DFT results

YZnAsO (P4/nmm) by r²SCAN+rVV10 → total magnetic moment per atom 0.00 Bohr magnetons per atom
CrFe2PtN (P4/mmm) by r2SCAN → total magnetic moment per atom 0.63 Bohr magnetons per atom
marcasite LiO2 (Pnnm) by r2SCAN → total magnetic moment per atom 0.00 Bohr magnetons per atom
K2NiCr2Se6 (C2/m) by r2SCAN → total magnetic moment per atom 0.00 Bohr magnetons per atom